- TiTa3Nb2Ru6 in P4mm: optB88-vdW conventional cell volume 190.3 Å³, number of atoms in the cell 12
- cubic MoMn4Ti in F-43m, #216: DFT-PBEsol conventional cell volume (24 atoms) 289.6 Å³
- MgZn3S3Te in R3m: DFT-PBEsol conventional cell volume (hexagonal axes) 529.9 Å³, number of formula units Z 3
- tetragonal V2AgLaO6 in P4/mmm, #123: PET-OMat-S (machine-learned potential) conventional cell volume (Z = 1) 117.8 Å³
- PtAu4 in R-3m: DFT-PBEsol conventional cell volume (hexagonal axes) 248.1 Å³, number of formula units Z 3
- monoclinic Al2MgSiO6 in C2, #5: DFT-r2SCAN conventional cell volume 386.0 Å³, number of atoms in the cell 40, volume per atom 9.650 Å³
- PdPt6Au2In3 in P3m1: DFT-PBEsol conventional cell volume 197.9 Å³, number of formula units Z 1
- PdPtNi6 in P4/mmm: DFT-PBEsol conventional cell volume 92.83 Å³, number of formula units Z 1
- monoclinic AlCuBr4 in C2, #5: DFT (LDA) conventional cell volume (12 atoms) 312.0 Å³
- monoclinic CrHo2O6 in C2/c, #15: DFT-r2SCAN conventional cell volume 431.6 Å³, number of formula units Z 4, volume per atom 11.99 Å³
- monoclinic Sb4S3Se3 in P2/m, #10: PBE+D3(BJ) conventional cell volume 256.7 Å³, number of formula units Z 1, volume per atom 25.67 Å³
- cubic SnBaO3: DFT-HSE06 conventional cell volume (5 atoms) 70.15 Å³, volume per atom 14.03 Å³
- monoclinic CoNiF6 in P21/c, #14: r²SCAN+U conventional cell volume 185.3 Å³, number of formula units Z 2
- tetragonal Au2KCsCl6 in I-4m2, #119: HSEsol conventional cell volume 583.2 Å³, number of formula units Z 2
- trigonal Pa2MgBa3O9 in P-3m1, #164: DFT-r2SCAN conventional cell volume 240.3 Å³, number of atoms in the cell 15, volume per atom 16.02 Å³
- rhombohedral NbAl2SrO6 in R32, #155: DFT-PBEsol conventional cell volume (hexagonal axes) 302.8 Å³, number of formula units Z 3, volume per atom 10.09 Å³
- beta-Sn in I41/amd: DFT-r2SCAN conventional cell volume 110.3 Å³, number of atoms in the cell 4
- tetragonal ordered Zr0.5Hf0.5O2 in I41/a, #88: DFT-PBEsol conventional cell volume 262.7 Å³, number of atoms in the cell 24
- AlIn5N6 in R3: DFT-PBEsol conventional cell volume (hexagonal axes, Z = 3) 522.7 Å³
- tetragonal Au9Y in P4/m, #83: DFT-r2SCAN conventional cell volume (Z = 1) 184.5 Å³
- CrTa4NbSi6 in P2/m: PET-OMat-S (machine-learned potential) conventional cell volume (Z = 1) 199.0 Å³, volume per atom 16.58 Å³
- trigonal Mg2BaN2 in P-3m1, #164: DFT-PBE conventional cell volume 80.20 Å³, number of formula units Z 1
- cubic SnGa3Ag4Sc8 in Pm-3m, #221: DFT-r2SCAN conventional cell volume 317.8 Å³, number of formula units Z 1
- trigonal Lu2La4O9 in P3m1, #156: PET-OMAD-S (machine-learned potential) (remark: doubtful: it relaxed to a cell whose proportions differ from the given one's by over 8%) conventional cell volume (15 atoms) 223.1 Å³